DFT results

compound & space group & method & result \\
\hline
PtPdNiSi & Pmc21 & DFT-PBEsol & conventional cell volume (Z = 2) 108.3 Å³ \\
SbAlPAs & P3m1 & DFT-r2SCAN & volume of the unit cell 112.7 Å³; number of formula units Z 1; volume per atom 28.18 Å³ \\
CaIn2Bi & P4/mmm & LAK & volume of the conventional unit cell (Z = 1) 120.7 Å³; volume per atom 30.19 Å³ \\
rubidium hexafluorohafnate(IV) & P-3m1 & PET-OMat-S (machine-learned potential) & cell volume 165.5 Å³; number of formula units Z 1; volume per atom 18.39 Å³ \\